First-principles data

DFT (r2SCAN) predicts that hexagonal CaHg3 in P6_3/mmc has a 5d orbital population per Hg atom (occupied states) of 10 and an occupied Hg 5d band centre relative to E_F of -7.65 eV.
r2SCAN+rVV10 predicts that ScAgSe2 in P-3m1 (remark: doubtful: it includes the strain energy of another functional's geometry) has a heat of formation of -1.3 eV/atom.